First-principles data

crystal & space group & method & E$_{form}$ [eV per atom] \\
\hline
cubic ordered Ga$_{0.875}$Al$_{0.125}$Sb & F-43m & DFT (r2SCAN) & -0.24 \\